formula & symmetry & theory & result \\
\hline
Li2MgI4 & C2/m & GGA-PBEsol & lowest optical-branch frequency at the BZ center (negative for an imaginary mode) 34.18 cm^-1; average electronic part of the relative permittivity 3.933; orientationally averaged refractive index in the long-wavelength limit 1.983 \\
CaCu4Cd & F-43m & PBEsol+D3(BJ) & computed bandgap 0.00 eV \\
Zr$_3$Pt$_2$Si$_4$ & C2/m, no. 12 & TASK & 589 nm reflectivity 51.62 %; real refractive index (589 nm) 3.429; Im(ñ) at 589 nm 2.956; real refractive index (193 nm) 2.012; Im(ñ) at 193 nm 2.146 \\
D022 VPd$_3$ & - & GAM & magnetic moment 0.47 Bohr magnetons per atom \\
Hg$_3$AsS$_4$Cl & P6$_3$mc, no. 186 & r2SCAN meta-GGA & ω$_{LO}$,max 383 cm^-1 \\
tetragonal CuBSe$_2$(101) covered by cubic Si(110), fit 2 & - & r2SCAN+rVV10 with HSE06 band edges & band offset VBM(Si) − VBM(CuBSe$_2$) 0.100 eV; band offset CBM(Si) − CBM(CuBSe$_2$) -1.13 eV \\
Mg$_6$FeVO$_8$ & Cmmm, no. 65 & r2SCAN+U & m$_e$* 7.00 mₑ \\
Y$_5$AlSi$_5$ & Cmcm, no. 63 & r2SCAN meta-GGA & average QTAIM charge of Y 1.52 e; average QTAIM charge of Al 0.58 e; average QTAIM charge of Si -1.63 e \\